First-principles data

Positive charge carriers (holes) in GaOF [P41212, #92] was studied in r2SCAN + spin-orbit coupling, where its Seebeck coefficient at 300 K (doping 1e+18 per cm³) equals 664 μV/K, its Seebeck coefficient at 300 K (doping 1e+19 per cm³) equals 466 μV/K, its Seebeck coefficient at 300 K (doping 1e+20 per cm³) equals 272 μV/K and its Seebeck coefficient at 300 K (doping 1e+21 per cm³) equals 107 μV/K.
Within HSE06 + spin-orbit coupling, electrons as charge carriers in TeOF2 [P21, #4] is found to have a Seebeck coefficient at 300 K (doping 1e+18 per cm³) of -584 μV/K, a Seebeck coefficient at 300 K (doping 1e+19 per cm³) of -386 μV/K, a Seebeck coefficient at 300 K (doping 1e+20 per cm³) of -197 μV/K and a Seebeck coefficient at 300 K (doping 1e+21 per cm³) of -60 μV/K.
Electrons as charge carriers in Ba2Sn3O8 [C2/m, #12] was studied in HSE06 + spin-orbit coupling, where its Seebeck coefficient at 300 K (doping 1e+18 per cm³) equals -369 μV/K, its Seebeck coefficient at 300 K (doping 1e+19 per cm³) equals -182 μV/K and its Seebeck coefficient at 300 K (doping 1e+20 per cm³) equals -53 μV/K.
Within r2SCAN + spin-orbit coupling, electrons as charge carriers in Cu6TaVS8 [P-4m2, #115] (remark: The undoped crystal's own electrons and holes change the coefficient by 10 μV/K or more up to 10¹⁸ per cm³ at 900 K, and the second set's often at heavier doping and lower temperature too. Those values hang on the gap, and on giving electrons and holes the same relaxation time. r2SCAN usually makes a gap too narrow. HSE06 gives these bands a gap of 2.14 eV) is found to have a Seebeck coefficient at 300 K (doping 1e+18 per cm³) of -584 μV/K, a Seebeck coefficient at 300 K (doping 1e+19 per cm³) of -388 μV/K, a Seebeck coefficient at 300 K (doping 1e+20 per cm³) of -207 μV/K and a Seebeck coefficient at 300 K (doping 1e+21 per cm³) of -101 μV/K.
Positive charge carriers (holes) in Sr6TeSe5 [C2/m, #12] was studied in HSE06 + spin-orbit coupling, where its Seebeck coefficient at 300 K (doping 1e+18 per cm³) equals 493 μV/K, its Seebeck coefficient at 300 K (doping 1e+19 per cm³) equals 298 μV/K, its Seebeck coefficient at 300 K (doping 1e+20 per cm³) equals 127 μV/K and its Seebeck coefficient at 300 K (doping 1e+21 per cm³) equals 34 μV/K.
Within HSE06 + spin-orbit coupling, positive charge carriers (holes) in BaSnV2O8 [C2/m, #12] is found to have a Seebeck coefficient at 300 K (doping 1e+18 per cm³) of 655 μV/K, a Seebeck coefficient at 300 K (doping 1e+19 per cm³) of 457 μV/K, a Seebeck coefficient at 300 K (doping 1e+20 per cm³) of 263 μV/K and a Seebeck coefficient at 300 K (doping 1e+21 per cm³) of 97 μV/K.
Electrons as charge carriers in Cd2Os(CN)6 [P-31m, #162] was studied in HSE06 + spin-orbit coupling, where its Seebeck coefficient at 300 K (doping 1e+18 per cm³) equals -444 μV/K, its Seebeck coefficient at 300 K (doping 1e+19 per cm³) equals -251 μV/K, its Seebeck coefficient at 300 K (doping 1e+20 per cm³) equals -94 μV/K and its Seebeck coefficient at 300 K (doping 1e+21 per cm³) equals -69 μV/K.
Electrons as charge carriers in Ba2SrB6O12 [R-3c, #167] was studied in HSE06 + spin-orbit coupling, where its Seebeck coefficient at 300 K (doping 1e+18 per cm³) equals -422 μV/K, its Seebeck coefficient at 300 K (doping 1e+19 per cm³) equals -229 μV/K and its Seebeck coefficient at 300 K (doping 1e+20 per cm³) equals -78 μV/K.
Positive charge carriers (holes) in NaCl-type MgSe was studied in r2SCAN + spin-orbit coupling, where its Seebeck coefficient at 300 K (doping 1e+18 per cm³) equals 559 μV/K, its Seebeck coefficient at 300 K (doping 1e+19 per cm³) equals 362 μV/K, its Seebeck coefficient at 300 K (doping 1e+20 per cm³) equals 181 μV/K and its Seebeck coefficient at 300 K (doping 1e+21 per cm³) equals 66 μV/K.
Within r2SCAN + spin-orbit coupling, electrons as charge carriers in Ag5(PO4)Te [P4/nmm, #129] (remark: The undoped crystal's own electrons and holes change the coefficient by 10 μV/K or more up to 10¹⁸ per cm³ at 900 K, and the second set's often at heavier doping and lower temperature too. Those values hang on the gap, and on giving electrons and holes the same relaxation time. r2SCAN usually makes a gap too narrow. HSE06 gives these bands a gap of 1.37 eV) is found to have a Seebeck coefficient at 300 K (doping 1e+18 per cm³) of -335 μV/K, a Seebeck coefficient at 300 K (doping 1e+19 per cm³) of -156 μV/K and a Seebeck coefficient at 300 K (doping 1e+20 per cm³) of -48 μV/K.
Holes in C2H4N8O2Rb2 [P21/c] was studied in HSE06 + spin-orbit coupling, where its Seebeck coefficient at 300 K (doping 1e+18 per cm³) equals 725 μV/K, its Seebeck coefficient at 300 K (doping 1e+19 per cm³) equals 526 μV/K, its Seebeck coefficient at 300 K (doping 1e+20 per cm³) equals 327 μV/K and its Seebeck coefficient at 300 K (doping 1e+21 per cm³) equals 117 μV/K.
Positive charge carriers (holes) in LiYW2O8 [P2/c, #13] was studied in r2SCAN + spin-orbit coupling, where its Seebeck coefficient at 300 K (doping 1e+18 per cm³) equals 666 μV/K, its Seebeck coefficient at 300 K (doping 1e+19 per cm³) equals 468 μV/K, its Seebeck coefficient at 300 K (doping 1e+20 per cm³) equals 274 μV/K and its Seebeck coefficient at 300 K (doping 1e+21 per cm³) equals 108 μV/K.
Within r2SCAN + spin-orbit coupling, positive charge carriers (holes) in Sb2SeS2 [R-3m, #166] (remark: The undoped crystal's own electrons and holes change the coefficient by 10 μV/K or more up to 10¹⁸ per cm³ at 600 K and up to 10¹⁹ at 900 K, and the second set's often at heavier doping and lower temperature too. Those values, of which some even have their sign reversed, hang on the gap, and on giving electrons and holes the same relaxation time. r2SCAN usually makes a gap too narrow. HSE06 gives these bands a gap of 0.76 eV) is found to have a Seebeck coefficient at 300 K (doping 1e+18 per cm³) of 599 μV/K, a Seebeck coefficient at 300 K (doping 1e+19 per cm³) of 402 μV/K, a Seebeck coefficient at 300 K (doping 1e+20 per cm³) of 215 μV/K and a Seebeck coefficient at 300 K (doping 1e+21 per cm³) of 75 μV/K.
Electrons as charge carriers in Ca2BiIrO8 [Cmmm, #65] was studied in HSE06 + spin-orbit coupling (remark: The electrons are so heavy that they may hop rather than move in bands, which the calculation assumes), where its Seebeck coefficient at 300 K (doping 1e+18 per cm³) equals -771 μV/K, its Seebeck coefficient at 300 K (doping 1e+19 per cm³) equals -573 μV/K, its Seebeck coefficient at 300 K (doping 1e+20 per cm³) equals -375 μV/K and its Seebeck coefficient at 300 K (doping 1e+21 per cm³) equals -177 μV/K.
Positive charge carriers (holes) in CuSi2P3 [Imm2, #44] was studied in HSE06 + spin-orbit coupling, where its Seebeck coefficient at 300 K (doping 1e+18 per cm³) equals 461 μV/K, its Seebeck coefficient at 300 K (doping 1e+19 per cm³) equals 287 μV/K, its Seebeck coefficient at 300 K (doping 1e+20 per cm³) equals 118 μV/K and its Seebeck coefficient at 300 K (doping 1e+21 per cm³) equals 19 μV/K.
Electrons as charge carriers in SrAgScS3 [P21/m, #11] was studied in r2SCAN + spin-orbit coupling (remark: The undoped crystal's own electrons and holes change the coefficient by 10 μV/K or more up to 10¹⁸ per cm³ at 900 K, and the second set's often at heavier doping and lower temperature too. Those values hang on the gap, and on giving electrons and holes the same relaxation time. r2SCAN usually makes a gap too narrow. HSE06 gives these bands a gap of 1.61 eV), where its Seebeck coefficient at 300 K (doping 1e+18 per cm³) equals -451 μV/K, its Seebeck coefficient at 300 K (doping 1e+19 per cm³) equals -258 μV/K, its Seebeck coefficient at 300 K (doping 1e+20 per cm³) equals -97 μV/K and its Seebeck coefficient at 300 K (doping 1e+21 per cm³) equals -20 μV/K.